Simulation summary

| Crystal | Space group | Theory | Net magnetic moment [μB per formula unit] |
|---|---|---|---|
| cobalt germanide Co7Ge3 | C2/m | r2SCAN | 9.97 |